Q: What does hybrid DFT (HSE06) give for Al$_{2}$TeSe$_{2}$ in I4$_{1}$md?
A: The computed minimum vertical gap between the valence and conduction bands is 3.28 eV.

Q: What does hybrid DFT (HSE06) give for HfSc$_{2}$Ba$_{3}$O$_{9}$ in P$\bar{3}$m1?
A: The magnitude of the largest O magnetic moment within atomic spheres is 0.44 μ_B.

Q: What does DFT (r2SCAN) give for Ni$_{9}$Mn$_{2}$Ta in P4/mmm?
A: The absorption cross section per unit volume of a small sphere in water from 400 to 700 nm is 9.9 μm²/μm³ and the absorption cross section per unit volume of a small sphere in water from 700 to 1350 nm is 3.9 μm²/μm³.

Q: What does hybrid DFT (HSE06) give for rhombohedral Sn$_{2}$K$_{2}$O$_{3}$(01$\bar{1}$2) in R$\bar{3}$m (terminated by a half-occupied layer of K$_{2}$O, with Sn$_{2}$O$_{2}$ beneath, from the bulk band edges)?
A: The valence band maximum below the vacuum level is 2.67 eV.

Task: estimate the r²SCAN+U result for AlW(BO3)2 in R-3 (temperature: 300, grain: 20).
Answer: r2SCAN+U BTE 4ph share of heat-carrying phonon scattering at room temperature 2.0 % and mean free path at which the normalized cumulative κ$_{ph}$ reaches 0.5 at room temperature in r²SCAN+U BTE calculations 114.6 nm

Q: What does DFT (r2SCAN) give for AuRhFe$_{2}$ in I4/mmm?
A: The Fe 3d PDOS at E$_{F}$ (states/eV/Fe atom) is 0.75, the Rh 4d PDOS at E$_{F}$ (states/eV/Rh atom) is 0.32 and the Au 5d PDOS at E$_{F}$ (states/eV/Au atom) is 0.067.

Task: estimate the DFT (r2SCAN) result for Ir$_{2}$Sc$_{6}$O in P2$_{1}$/c.
Answer: Sc 3d orbital occupancy per atom 1.8, occupied Sc 3d band center relative to the Fermi level -2.06 eV, Ir 5d orbital occupancy per atom 8.1, occupied Ir 5d band center relative to the Fermi level -3.03 eV, O 2p orbital occupancy per atom 5.0 and occupied O 2p band center relative to the Fermi level -6.57 eV

Task: estimate the r²SCAN+rVV10 result for NbTiTe$_{4}$ in P2/m.
Answer: shear modulus μ 17.9 GPa, tensile modulus 45.2 GPa, Poisson's ratio ν 0.26, calculated density 6.46 g/cm^3, bulk modulus −V(∂P/∂V) 29.2 GPa and universal elastic anisotropy (A$_{U}$) 2.6

Q: What does r²SCAN, from the Fermi surface give for SrNa$_{2}$N$_{6}$ in Immm?
A: The average plasma frequency ω$_{p}$ is 2.67 eV.

Task: estimate the hybrid DFT (HSE06) result for Cs2CuAuCl2Br4 in I4/mmm (-1% uniaxial strain along [100]) (remark: doubtful).
Answer: effective mass of electrons 0.55 m0

Task: estimate the r²SCAN with HSE06 band edges result for a Ho-for-Cd substitution (Ho$_{Cd}$) in ordered Cd$_{0.8}$Zn$_{0.2}$S in R3m (at (0, 0, 0) on Wyckoff site 3a, growth optimized to form this defect).
Answer: E$_{form}$ (E$_{F}$ at midgap) 0.24 eV

Q: What does r²SCAN and r²SCAN+rVV10 give for In$_{3}$AsSe$_{6}$ in P$\bar{1}$?
A: The static relative permittivity is 16.4.

Q: What does DFT (r2SCAN) give for LiBr in F$\bar{4}$3m?
A: The piezoelectric coefficient e$_{33}$ along the direction of its maximum is 0.20 C/m2, the maximum longitudinal piezoelectric strain coefficient is 9.1 pC/N, the g$_{33}$,max is 209.3 mV m/N, the maximum shear-mode piezoelectric charge coefficient is 15.8 pC/N, the hydrostatic piezoelectric coefficient d$_{h}$ is 0.0 pC/N and the maximum thickness-mode coupling k_t² for longitudinal bulk acoustic waves is 2.6 %.

Q: What does DFT (r2SCAN) give for Ca2MgZn in P4/mmm?
A: The DOS(E$_{F}$) is 0.66 per eV per atom.

Task: estimate the r²SCAN shifted to the HSE06 gap result for PuNaS$_{2}$ in R$\bar{3}$m.
Answer: refractive index at 589 nm (E ⊥ c) 2.71 and refractive index at 589 nm for light polarized along c 2.21

Q: What does r²SCAN+rVV10 give for I41/amd Sn(100) on P63/mmc Cr2AlC(10-10)?
A: The interface separation energy is 1.56 J m⁻², the d$_{min}$ (film–substrate) is 2.66 Å and the contact potential difference V$_{CPD}$ is -0.364 eV.

Q: What does DFT (r2SCAN) give for Mn$_{2}$MgS$_{4}$ in I4$_{1}$/amd?
A: The Mn NQCC (absolute value) is 10.8 MHz, the highest ν$_{NQR}$(Mn) is 3.10 MHz, the electric field gradient (EFG) V$_{zz}$ at sulfur nuclei is -3.78 ×10²¹ V/m², the S quadrupolar asymmetry parameter η$_{Q}$ is 0.14, the S NQCC (absolute value) is 6.35 MHz and the highest ν$_{NQR}$(S) is 3.18 MHz.

Q: What does DFT (r2SCAN) give for ZnMn$_{4}$Ta in F$\bar{4}$3m?
A: The shear modulus μ is 88.8 GPa, the tensile modulus is 215 GPa, the Poisson's ratio ν is 0.21, the calculated density is 9.67 g/cm^3, the bulk modulus −V(∂P/∂V) is 124 GPa and the universal elastic anisotropy (A$_{U}$) is 0.09.

Q: What does r²SCAN+rVV10 give for Cs4Ta2Ni3Zn2As7 in P-4m2?
A: The shear modulus μ is 22 GPa and the tensile modulus is 55 GPa.

Q: What does DFT (r2SCAN) give for NaNbSe2 in P63/mmc (at 600 K)?
A: The Λ$_{median}$ of heat-carrying phonons is 12 nm, the median heat-carrier speed is 2.4 km/s and the median phonon scattering time for heat-carrying modes is 6.0 ps.

Q: What does r²SCAN+rVV10 with HSE06 band edges give for a Cu-on-Ta antisite (Cu$_{Ta}$) in Ta$_{2}$Cu$_{3}$Tl$_{3}$S$_{8}$ in C2?
A: The no. of unpaired electrons for defect charge +2 is 0.00, the no. of unpaired electrons for defect charge 0 is 2, the no. of unpaired electrons for defect charge -1 is 3, the no. of unpaired electrons for defect charge -2 is 2, the no. of unpaired electrons for defect charge -3 is 1 and the no. of unpaired electrons for defect charge -4 is 0.00.

Task: estimate the r²SCAN+D3(BJ)-ATM result for Zn$_{2}$Ba$_{3}$P$_{4}$(0 1 0) in C2/m (t$_{film}$ = 8.6 Å).
Answer: surface energy 0.86 J m⁻²

Task: estimate the DFT (r2SCAN) result for SmScGe in I4/mmm.
Answer: Bader volume averaged over Sm sites 22.4 Å³, Bader volume averaged over Sc sites 15.2 Å³ and Bader volume averaged over Ge sites 34.1 Å³

Q: What does r²SCAN+rVV10 give for silicon yttrium aluminum oxynitride glass (Si$_{0.49}$Y$_{0.3}$Al$_{0.21}$O$_{1.023}$N$_{0.481}$) (remark: a learned potential made the glass)?
A: The Cahill minimum lattice thermal conductivity at room temperature is 1.2 W/m·K, the high-temperature amorphous limit of thermal conductivity (Cahill–Pohl) is 1.5 W/m·K, the speed of sound (longitudinal) is 6.78 km/s and the shear wave velocity is 3.68 km/s.

Q: What does r²SCAN+rVV10 give for triclinic C12H8AgN3O5 in P-1, #2?
A: The effective mass of electrons is 2.60 m0.

Q: What does DFT (r2SCAN) give for Fe5Zn2Al in I4/mmm?
A: The absorption cross section per unit volume of a small sphere in water from 400 to 700 nm is 19 μm²/μm³ and the absorption cross section per unit volume of a small sphere in water from 700 to 1350 nm is 4.4 μm²/μm³.

Q: What does r²SCAN+rVV10 shifted to the HSE06 gap give for LaCsSeS in R3m?
A: The direct-transition absorption onset at α = 1 × 10⁴ cm⁻¹ is 3.35 eV, the computed onset energy in excess of the band gap E$_{g}$ is 0.32 eV, the direct-transition absorption onset at α = 10 × 10⁴ cm⁻¹ is 3.52 eV, the direct absorption coefficient at 589 nm is 0.00 per μm and the η$_{max}$ of an ideal 0.5 μm thick solar cell (direct transitions only) is 1.7 %.

Q: What does PET-OMat-S (machine-learned potential) give for Ni$_{2}$Co$_{3}$Ru in Amm2?
A: The bulk modulus B is 181 GPa.

Q: What does HSE06+SOC give for Nb$_{3}$S$_{5}$ in P1?
A: The intrinsic thermopower along the third most conductive direction at room temperature is 54 uV/K, the intrinsic thermopower along the third most conductive direction at 600 K is 41 uV/K and the intrinsic thermopower along the third most conductive direction at 900 K is 37 uV/K.

Q: What does DFT (r2SCAN) give for ordered AlP$_{0.75}$As$_{0.25}$ in P$\bar{4}$m2 (ε_[100] = -1.6%, uniaxial)?
A: The softest optical mode frequency at q = 0 (negative if unstable) is 101.7 1/cm, the lattice thermal conductivity at room temperature, averaged over x, y and z is 54.91 W/m·K, the κ$_{lat}$ ⊥ c at room temperature is 62.11 W/m·K, the κ$_{L}$ along the c axis at room temperature is 40.50 W/m·K and the Tr(κ$_{L}$)/3 at room temperature with zero isotopic mass variance is 54.91 W/m·K.

Task: estimate the r²SCAN+rVV10 with HSE06 band edges result for I41/amd HfSiO4(101) on I-42d MgSiAs2(110).
Answer: valence band offset ΔE$_{v}$ (positive if lower in the substrate) -3.85 eV and conduction band offset ΔE$_{c}$ (positive if lower in the substrate) 1.68 eV

Task: estimate the DFT (r2SCAN) result for Hg$_{5}$O$_{4}$Cl$_{2}$(1 1 0) in Ibam (Cl-terminated, with a half-occupied layer of Hg, 2 O, Hg and Hg$_{3}$O$_{2}$ beneath, from the bulk band edges).
Answer: conduction band minimum below the vacuum level 6.75 eV